Calculated properties

Formula	Space group	Case	expt.	Method	Result
L12 TaRh3	-	-	-	PBEsol+SOC	lowest ω_opt(Γ) (< 0 if imaginary) 131.5 cm⁻¹
Sr8Mn3N8	C2/m	(11-1) surface	-	DFT (r2SCAN)	vacuum work function 2.12 eV
triclinic C13H16N2O5	No. 2	-	-	r2SCAN + SOC	SOC-induced valence-band spin splitting 0.00 meV; spin-splitting coefficient α_VB 0.00 eV Å; conduction-band spin splitting 0.00 meV; spin-splitting coefficient α_CB 0.00 eV Å
monoclinic InB5O8(OH)2	No. 5	n-type carriers	-	r2SCAN + SOC	Seebeck coefficient S at T = 300 K and doping concentration 1e+18 cm⁻³ -514 μV/K; Seebeck coefficient S at T = 300 K and doping concentration 1e+19 cm⁻³ -318 μV/K; Seebeck coefficient S at T = 300 K and doping concentration 1e+20 cm⁻³ -140 μV/K; Seebeck coefficient S at T = 300 K and doping concentration 1e+21 cm⁻³ -30 μV/K
BeO	Fm-3m	-	BeO (P63mc): static permittivity 6.6 (microwave)	DFT-LDA	static k value 198.0
Na2Gd2Ti3O10	I4/mmm	-	-	DFT (r2SCAN)	E_hull 77 meV/atom; cohesive energy E_c 6.31 eV/atom; theoretical density 5.40 g/cm^3
Ac2GeBr2	R-3m	-	-	r2SCAN+rVV10	mean Ac Bader volume 28.0 Å3; mean Ge Bader volume 41.0 Å3; mean Br Bader volume 42.5 Å3
trigonal CaTiRuO6	No. 147	-	-	DFT (r2SCAN)	theoretical density 4.21 g/cm^3
orthorhombic NaNiNpS3	No. 63	-	-	DFT (r2SCAN)	Ni 3d orbital occupancy per atom 8.6; barycentre of the filled part of the Ni 3d band referenced to the Fermi energy -2.23 eV; Np 6d orbital occupancy per atom 2.4; Np 5f orbital occupancy per atom 4.0; barycentre of the filled part of the Np 5f band referenced to the Fermi energy -1.00 eV; S 3p orbital occupancy per atom 4.6
trigonal BiCdInCl6	No. 163	-	-	r2SCAN shifted to the HSE06 gap + SOC	calculated absorption threshold measured from the band-gap energy 0.06 eV; E_onset (direct absorption, α = 10/μm) 2.76 eV; α_dir(589 nm) 0.00 per μm; ideal solar cell efficiency for a 0.5 μm thick absorber with direct absorption only 9.7 %
orthorhombic Hg4Se2STe	No. 38	-	-	BEEF-vdW	volume 32.5 Å3/atom
tetragonal lithium hexafluororhodate(IV)	No. 136	-	-	DFT (r2SCAN)	E_hull 0.0 meV/atom; cohesive energy E_c 3.97 eV/atom; theoretical density 3.99 g/cm^3